Simulation summary

Ba3ZnSb2O9 in P-3m1, trigonal, for T = 300 K by r2SCAN → κL ∥ a (within one 100 nm grain) 3.0 W/m·K, intragrain lattice thermal conductivity along b for a grain size of 100 nm 3.0 W/m·K, phonon thermal conductivity in the c direction inside one 100 nm grain 2.5 W/m·K
BaY2Ge3O10 in P21/m, at 600 K by r2SCAN → κL ∥ a (within one 100 nm grain) 1.6 W/m·K, intragrain lattice thermal conductivity along b for a grain size of 100 nm 1.5 W/m·K, phonon thermal conductivity in the c direction inside one 100 nm grain 1.6 W/m·K
Sr2VO4Cl in Pbcm, orthorhombic, for T = 600 K by r2SCAN → κL ∥ a (within one 100 nm grain) 1.0 W/m·K, intragrain lattice thermal conductivity along b for a grain size of 100 nm 1.3 W/m·K, phonon thermal conductivity in the c direction inside one 100 nm grain 1.2 W/m·K
AlSe (aluminum monoselenide) in P6_3mc, hexagonal, for T = 600 K by r2SCAN+rVV10 → κL ∥ a (within one 100 nm grain) 9.9 W/m·K, intragrain lattice thermal conductivity along b for a grain size of 100 nm 9.9 W/m·K, phonon thermal conductivity in the c direction inside one 100 nm grain 0.48 W/m·K